First-principles data

r²SCAN gives monoclinic V₂Cu in P2₁/m, No. 11 a unit cell volume (Z = 2) of 76.68 Å³.
r2SCAN+rVV10 gives triclinic AlSnAsO₄ in P1, No. 1 a unit cell volume (Z = 10) of 900.9 Å³ and a volume per atom of 12.87 Å³.
GGA-PBEsol gives orthorhombic Sr₃PbCu₂O₄F₄ in Amm2, No. 38 a cell volume V (28 atoms) of 401.4 Å³.
r2SCAN+rVV10 gives tetragonal YPt₃Ge in P4mm, No. 99 a cell volume (Z = 1) of 92.44 Å³ and a volume per atom of 18.49 Å³.
r²SCAN predicts that monoclinic Ag₂AlGaS₂Te₂ in C2, No. 5 has a volume of the unit cell of 410.1 Å³, a number of atoms in the cell of 16 and a volume per atom of 25.63 Å³.
r²SCAN gives rhombohedral LaCu₂Ga in R-3m, No. 166 a unit cell volume (hexagonal axes, 12 atoms) of 233.9 Å³.
r²SCAN gives hexagonal SrLaBr₅ in P6₃/m, No. 176 a unit-cell volume of 1327 Å³ and a number of formula units Z of 6.
GGA-PBEsol predicts that tetragonal Ag₂CdSiO₄ in I-4, No. 82 has a unit cell volume of 209.5 Å³ and a number of formula units Z of 2.
SevenNet-l3i5 (machine-learned potential) predicts that ZrRhGa in Pnma has a unit cell volume (12 atoms) of 209.5 Å³.
r²SCAN gives tetragonal Ti₂Pd₂Co₂ZnAl in P-4m2, No. 115 a unit cell volume (Z = 1) of 107.1 Å³.
r²SCAN gives monoclinic NaLaScSbO₆ in Pc, No. 7 a conventional cell volume of 252.0 Å³, a number of formula units Z of 2 and a volume per atom of 12.60 Å³.
GGA-PBEsol predicts that orthorhombic TiTaMoCo in Imm2, No. 44 has a volume of the unit cell of 117.7 Å³ and a number of formula units Z of 2.
r²SCAN gives orthorhombic La₄Ti₂Zn₂Bi₃AsO₄ in Fmm2, No. 42 a cell volume of 1385 Å³, a number of atoms in the cell of 64 and a volume per atom of 21.64 Å³.
r2SCAN+rVV10 predicts that orthorhombic ScZrO₂N in Ibca, No. 73 has a volume of the conventional unit cell of 996.8 Å³ and a number of formula units Z of 16.
MACE-MPA-0 (machine-learned potential) predicts that CaPdAg4 in F-43m has a unit-cell volume (24 atoms) of 484.2 Å³.
GGA-PBEsol gives tetragonal Au₅SnSb in P4/mmm, No. 123 a volume of the conventional unit cell of 140.6 Å³, a number of atoms in the cell of 7 and a volume per atom of 20.09 Å³.
r²SCAN predicts that tetragonal NaIn₈ in I4/mmm, No. 139 has a cell volume V (Z = 2) of 468.5 Å³.
r²SCAN gives K2La2O(BO3)2 in P21/c a conventional cell volume (Z = 4) of 736.8 Å³.
r²SCAN gives monoclinic Cu₂HgSiSe₂S₂ in C2, No. 5 a unit cell volume (Z = 2) of 332.6 Å³.
r²SCAN gives double perovskite Sr₂DyNbO₆ a conventional cell volume (Z = 2) of 281.8 Å³.
r2SCAN+rVV10 gives HfTe2 in P-3m1 a volume of the unit cell of 92.70 Å³, a number of formula units Z of 1 and a volume per atom of 30.90 Å³.
GGA-PBE predicts that Tl3AsO4 in P63 has a cell volume V (16 atoms) of 395.0 Å³ and a volume per atom of 24.69 Å³.
rVV10 predicts that orthorhombic InGaO₃ in Cmc2₁, No. 36 has a cell volume V of 258.9 Å³, a number of atoms in the cell of 20 and a volume per atom of 12.95 Å³.
GGA-PBEsol gives cubic ZrSiO₄ in F-43m, No. 216 a unit cell volume of 561.9 Å³ and a number of formula units Z of 4.
r2SCAN+rVV10 predicts that trigonal Zn(OH)₂ in P-3m1, No. 164 has a volume of the unit cell (Z = 1) of 39.50 Å³.
r²SCAN gives trigonal Ba₇SnTa₃₂O₈₈ in P312, No. 149 a volume of the unit cell (128 atoms) of 1716 Å³.
PET-OMat-S (machine-learned potential) gives NbNiSi2 in I-4m2 a conventional cell volume of 108.8 Å³ and a number of atoms in the cell of 8.
HSE gives rhombohedral SnBi₂ZrO₆ in R3, No. 146 a cell volume (hexagonal axes) of 460.8 Å³, a number of atoms in the cell of 30 and a volume per atom of 15.36 Å³.
r²SCAN gives tetragonal LiCuIn₂Se₄ in I-4, No. 82 a unit cell volume of 405.4 Å³, a number of formula units Z of 2 and a volume per atom of 25.34 Å³.
PET-OMat-S (machine-learned potential) predicts that cubic Zr₄P in Pm-3m, No. 221 has a unit cell volume of 118.7 Å³ and a number of formula units Z of 1.
rSCAN gives tetragonal Ca₃BeN₂O in P4/mmm, No. 123 a unit cell volume (Z = 1) of 99.64 Å³ and a volume per atom of 14.23 Å³.
LDA predicts that hexagonal NaLiS₂ in P6₃/mmc, No. 194 has a conventional cell volume of 145.0 Å³, a number of formula units Z of 2 and a volume per atom of 18.13 Å³.